Calculated properties

Co2Ag2Al3 (space group No. 8)
functional: EAM (force field)
remark: doubtful: it relaxed to a cell whose proportions differ from the given one's by over 8%
volume of the conventional unit cell: 212.4 Å³
number of atoms in the cell: 14
volume per atom: 15.17 Å³

InGa2PAs2 (space group No. 156)
functional: CHGNet 0.3.0 (machine-learned potential)
cell volume V: 146.2 Å³
number of formula units Z: 1
volume per atom: 24.37 Å³

ZnHgSSe (space group No. 160)
functional: Stillinger-Weber (force field)
cell volume (hexagonal axes): 288.2 Å³
number of atoms in the cell: 12

BaRuO4 (space group No. 14)
functional: r²SCAN
unit cell volume: 413.8 Å³
number of formula units Z: 4